Task: estimate the r²SCAN result for Sr3HoRhO6 [R-3c, rhombohedral] (at 600 K).
Answer: ω at 50% κ_ph accumulation (100 nm grains) 76 1/cm and ω at 90% κ_ph accumulation (100 nm grains) 203 1/cm

Task: estimate the r2SCAN+rVV10 result for Na4BeCl6 [Cc, monoclinic].
Answer: occupation n_3p per Cl atom 5.6 and mean energy of the filled chlorine 3p states measured from the valence band edge -1.01 eV

Q: What does r²SCAN give for RaBeSiO4 [Cm]?
A: The r2SCAN band gap without spin-orbit coupling is 4.70 eV.

Task: estimate the MACE-MPA-0 (machine-learned potential) result for Sc4As3S [Cmmm, orthorhombic] (on the lattice of Sc4As3Se).
Answer: softest optical mode frequency at q = 0 (negative if unstable) 94.18 1/cm

Q: What does r²SCAN give for NiPtIn4 [P4/mmm, tetragonal]?
A: The Fermi-level DOS projected onto Ni 3d orbitals (per eV per Ni atom) is 0.44, the Fermi-level DOS projected onto Pt 5d orbitals (per eV per Pt atom) is 0.21, the Fermi-level DOS projected onto In 5s orbitals (per eV per In atom) is 0.060 and the Fermi-level DOS projected onto In 5p orbitals (per eV per In atom) is 0.33.

Task: estimate the r2SCAN+rVV10 result for Y5Mn2Te2 [Cmcm, orthorhombic] (remark: metallic, and in good metals electrons carry most of the heat).
Answer: bulk/shear modulus ratio 1.71, v_l 4.33 km s⁻¹, transverse speed of sound 2.48 km s⁻¹, average acoustic velocity 2.76 km s⁻¹, Debye temperature 276 K and minimal lattice thermal conductivity (k_min) 0.58 W/(m K)

Task: estimate the r2SCAN+rVV10 with HSE06 band edges result for F at the S position in TiS3 [P2_1/m, monoclinic] (site 2e at 0.74 0.25 0.45, in the growth that favours it most) (remark: further charges may be stable).
Answer: charge-state +1 formation energy (E_F at the VB maximum) 0.25 eV and charge-state 0 formation energy (E_F at the VB maximum) 1.25 eV

Task: estimate the r²SCAN result for FrGa(SO4)2 [P-3, trigonal].
Answer: energy above the convex hull 0.0 meV/atom, theoretical density 4.37 g/cm^3 and E_form (SOC) -1.766 eV/atom

Task: estimate the PBEsol result for Sn4PbS2Se3 [Imm2, orthorhombic] (at 3 GPa).
Answer: softest optical mode frequency at q = 0 (negative if unstable) 13.43 1/cm

Q: What does r2SCAN+rVV10 give for TiN(001) on TiB(101) (FeB structure)?
A: The work of interfacial separation per unit area is 2.48 J m-2, the adhesion work (no more than twice the surface energy of the metal) is 2.48 J m-2, the Young's contact angle is 67 ° and the interfacial distance is 1.92 angstrom.

Q: What does r2SCAN+rVV10 give for amorphous Ta62Hf28Zr10 oxide (remark: a learned potential made the glass)?
A: The density (d) is 7.819 g/cm^3, the modulus of elasticity is 105.285 GPa, the average cation coordination is 5.933, the average bond length is 2.023 angstrom and the formation energy relative to the pure elements is -3.258 eV/atom.

Q: What does vdW-DF3-opt2 give for Ge3As2Te6 [R-3m]?
A: The theoretical density is 6.29 g/cm^3 and the decomposition energy (negative if stable) is 8 meV/atom.
As measured, it has a density of 6.29 g/cm³ (trigonal, X-ray density).

Task: estimate the LDA result for As at the Al position in calcium titanate-type MgAl2O4 (1 in 20) (remark: doubtful: it includes the strain energy of another functional's geometry).
Answer: substitution energy 7.06 eV

Task: estimate the r²SCAN result for MgIn2Ga [P4/mmm, tetragonal].
Answer: average volume per atom 22.2 Å^3/atom

Q: What does r2SCAN+rVV10 give for Ba2PdUS5 [Cmc2_1, orthorhombic]?
A: The U 5f-band center vs. E_F (occupied states) is -1.15 eV, the occupation n_3p per S atom is 4.8 and the S 3p-band center vs. E_F (occupied states) is -2.79 eV.

Task: estimate the r2SCAN+SOC result for YAg3Se3 [R-3].
Answer: spin-orbit splitting energy Δ_0 of the valence band 0.25 eV, spin splitting of the valence band 0.00 meV, valence-band spin-splitting strength α_v 0.00 eV Å, spin-orbit-induced spin splitting in the conduction band 0.00 meV and linear spin-splitting coefficient of the conduction band 0.00 eV Å

Task: estimate the AM05 result for HfTiMo2Si4 [Pmm2] (at 6 GPa).
Answer: computed band gap 0.00 eV

Task: estimate the r²SCAN result for Ba2RhIr3O12 [C2, monoclinic].
Answer: average volume per atom 13.7 Å^3/atom

Task: estimate the r²SCAN result for CrCo2Ni [R-3m, rhombohedral].
Answer: occupation n_3d per Cr atom 5.0, Cr 3d-band center vs. E_F (occupied states) -2.76 eV, occupation n_3d per Co atom 7.8, Co 3d-band center vs. E_F (occupied states) -2.80 eV, occupation n_3d per Ni atom 8.8 and Ni 3d-band center vs. E_F (occupied states) -2.26 eV

Q: What does r2SCAN+U give for Na2FeF6 [I4/mmm]?
A: The magnetic moment per atom is 0.44 μ_B/atom.

Task: estimate the HSE06+SOC result for electrons in tetragonal BiOI [P4/nmm].
Answer: maximum PF/τ at 900 K with a Seebeck coefficient of at least 100 μV/K in magnitude 17 ×10¹⁰ W/(m K² s)

Q: What does r²SCAN give for a (010)-oriented surface of La2Rh5B4 [Fmmm, orthorhombic] (terminated by a half-occupied layer of La2Rh over 2 B)?
A: The isotropic part of the surface stress tensor (positive for tension) is 1.6 N/m.

Task: estimate the r²SCAN result for a (10-10) surface slab of La3Pd6Zn2Al (about 10 Å thick (on the ordered crystal's own axes), with Sc for the outermost La) (remark: doubtful: the cells may differ in a second way, such as a distortion that only some of them made, so their differences needn't come from the stated change).
Answer: DOS near E_F (about ±0.2 eV) 0.438 states/eV per atom

Q: What does r²SCAN give for Ca4PdAu3 [Pmm2, orthorhombic]?
A: The modulus of rigidity is 22.3 GPa, the modulus of elasticity is 58.8 GPa, the Poisson coefficient is 0.32, the theoretical density is 7.19 g/cm^3, the bulk modulus B is 52.5 GPa and the Ranganathan–Ostoja-Starzewski anisotropy index is 0.43.